At the EAM (force field) level, Fe4NiAl5 (P4/mmm) shows a cell volume V (10 atoms) of 134.1 Å³.

At the DFT (PBEsol) level, tetragonal VLiRbKTe4 (I-4) shows a cell volume V (16 atoms) of 577.3 Å³ and a volume per atom of 36.08 Å³.

At the DFT (r2SCAN) level, orthorhombic AuCo2Sc6 (Immm) shows a cell volume V (36 atoms) of 698.4 Å³.

At the DFT (PBE) level, rhombohedral Cr2S15 (R3) shows a cell volume V (hexagonal axes, 51 atoms) of 1374 Å³ and a volume per atom of 26.95 Å³.

According to DFT (r2SCAN), AgZn5 (P-62m) has a cell volume V (6 atoms) of 87.00 Å³.

At the MACE-MPA-0 (machine-learned potential) level, rhombohedral PdSrAs2O6 (R3m) shows a cell volume V (hexagonal axes, 30 atoms) of 519.7 Å³.

At the MACE-MPA-0+D3(BJ) (machine-learned potential) level, cubic LAO shows a cell volume V (Z = 1) of 54.40 Å³.

At the DFT (PBEsol) level, UB4 (P4/mbm) shows a cell volume V of 190.6 Å³ and a number of atoms in the cell of 20.

According to r2SCAN+SOC, monoclinic GaHgAg2F6 (C2/m) has a cell volume V (20 atoms) of 269.3 Å³ and a volume per atom of 13.46 Å³.

At the DFT (r2SCAN) level, monoclinic PaCs3O4 (C2) shows a cell volume V of 391.5 Å³ and a number of atoms in the cell of 16.

According to MACE-MPA-0 (machine-learned potential), tetragonal SnGaMn (I4mm) (remark: not the ground state; doubtful: it relaxed to a cell whose proportions differ from the given one's by over 8%) has a cell volume V of 112.0 Å³ and a number of atoms in the cell of 6.

According to DFT (r2SCAN), sphalerite (zinc sulphide) has a cell volume V (Z = 4) of 156.5 Å³.

At the PET-OMat-S (machine-learned potential) level, monoclinic SnAg5Se6 (C2/m) shows a cell volume V of 534.3 Å³, a number of atoms in the cell of 24 and a volume per atom of 22.26 Å³.

At the DFT (PBEsol) level, cubic SnCuAuMg (F-43m) shows a cell volume V (16 atoms) of 281.0 Å³ and a volume per atom of 17.57 Å³.

At the DFT (PBEsol) level, Cd2AlBiO6 (R3) shows a cell volume V (hexagonal axes, 30 atoms) of 352.4 Å³.

At the DFT (r2SCAN) level, rhombohedral LuLi3F6 (R-3) shows a cell volume V (hexagonal axes, Z = 3) of 334.8 Å³ and a volume per atom of 11.16 Å³.

At the r2SCAN+rVV10 level, tetragonal Au2SiTe (P-4m2) shows a cell volume V (4 atoms) of 102.9 Å³.

At the DFT (r2SCAN) level, Mg3Ir2P2 (Cmcm) shows a cell volume V (Z = 4) of 456.1 Å³ and a volume per atom of 16.29 Å³.

According to DFT (r2SCAN), tetragonal Ni2ZrSi2 (I4/mmm) has a cell volume V (10 atoms) of 135.6 Å³.

At the DFT-LDA level, cubic InGaCuPt (F-43m) shows a cell volume V (16 atoms) of 241.7 Å³ and a volume per atom of 15.11 Å³.

According to PET-OMat-S (machine-learned potential), tetragonal AgBaP (I41md) has a cell volume V of 319.2 Å³ and a number of formula units Z of 4.

At the DFT (r2SCAN) level, Ga4Ti5O16 (C2/m) shows a cell volume V (50 atoms) of 538.5 Å³.

At the DFT (r2SCAN) level, CuNi(CN)4 (Cmmm) shows a cell volume V (Z = 2) of 342.2 Å³.

At the vdW-DF-cx level, cubic Fe4NbSc (F-43m) shows a cell volume V of 314.5 Å³, a number of formula units Z of 4 and a volume per atom of 13.11 Å³.

At the PBE+U level, Ni4SnO8 (R-3m) shows a cell volume V (hexagonal axes, 39 atoms) of 440.7 Å³.

According to MS-PBEl, tetragonal TiHfGe (I4/mmm) has a cell volume V of 210.4 Å³ and a number of formula units Z of 4.

At the PBE+U level, NaVW2O8 (P2/c) shows a cell volume V of 297.8 Å³, a number of formula units Z of 2 and a volume per atom of 12.41 Å³.

According to RPBE+D3, tetragonal ordered Mg0.5Hg0.5I2 (P-4m2) has a cell volume V (6 atoms) of 253.2 Å³.

According to hybrid DFT (HSE06), monoclinic NbHg2SbO6 (C2) has a cell volume V (20 atoms) of 362.4 Å³ and a volume per atom of 18.12 Å³.

At the r2SCAN+D3(BJ) level, hexagonal MoSTe (P63mc) shows a cell volume V of 126.8 Å³ and a number of formula units Z of 2.

According to MACE-MPA-0 (machine-learned potential), Ti2CN (P4/mmm) has a cell volume V of 39.37 Å³, a number of atoms in the cell of 4 and a volume per atom of 9.843 Å³.

According to DFT (r2SCAN), tetragonal AlBe8Mn18Si27 (P4mm) has a cell volume V of 574.6 Å³ and a number of formula units Z of 1.